GGA-PBEsol gives VWGe (P4/nmm, #129) a cell volume of 85.81 Å³, a number of atoms in the cell of 6 and a volume per atom of 14.30 Å³.

GGA-PBE gives SiPt (I-4m2, #119) a cell volume (4 atoms) of 63.48 Å³.